With HSE03+SOC, we obtain for tetragonal Ti4C (I41/amd) a conventional cell volume (Z = 4) of 284.3 Å³ and a volume per atom of 14.21 Å³.

With r2SCAN meta-GGA, we obtain for tetragonal AlCo4Fe6Mn (P4/nmm) a conventional cell volume of 276.0 Å³, a number of atoms in the cell of 24 and a volume per atom of 11.50 Å³.

Calculations on tetragonal Fe2CrCSn (P4/mmm) with MACE-MPA-0 (machine-learned potential) yield a conventional cell volume (Z = 1) of 59.75 Å³.

Calculations on MgCu2-type Mo2Hf with DFT (PBEsol) yield a conventional cell volume of 420.2 Å³ and a number of atoms in the cell of 24.

With DFT (PBEsol), we obtain for orthorhombic MoWO6 (Cmmm) a conventional cell volume of 718.0 Å³ and a number of formula units Z of 6.

With r²SCAN+rVV10, we obtain for AgIn5Se4S4 (P-42m) a conventional cell volume of 375.9 Å³ and a number of formula units Z of 1.

With DFT (PBEsol), we obtain for tetragonal Cd4SSe2Te (I-4m2) a conventional cell volume (16 atoms) of 368.3 Å³.

With DFT (PBEsol), we obtain for LaCu2 (P6/mmm) a conventional cell volume (3 atoms) of 59.55 Å³.